Simulation summary

Calculations on Ti2MoS4Se2 (P-6m2, No. 187) with HSE06+D3(BJ) yield a unit cell volume (9 atoms) of 169.3 Å³.
With MACE-MPA-0 (machine-learned potential), we obtain for NiNbSi2 (Pmmm, No. 47) (remark: doubtful: it relaxed to a cell whose proportions differ from the given one's by over 8%) a unit cell volume of 53.09 Å³ and a number of atoms in the cell of 4.
With DFT (r2SCAN), we obtain for Pt3Ag (R-3m) a cell volume V (hexagonal axes) of 187.8 Å³ and a number of formula units Z of 3.
Calculations on BN (P-6m2, No. 187) with r2SCAN+rVV10 yield a volume of the unit cell (Z = 2) of 35.23 Å³.